First-principles data

Ti$_4$MoIr$_3$(100) slab [I4/mmm], 10.9 Å thick layer; PET-OMAD-S (machine-learned potential); surface energy 2.39 J/m²
K$_2$BeF$_4$ (potassium tetrafluoroberyllate) [Pnma], (100) facet, terminated by K (out of KF), with F (out of KF), K, 3 F, Be, Be, 3 F, K, KF, KF and K beneath; r²SCAN; surface energy 0.37 J/m²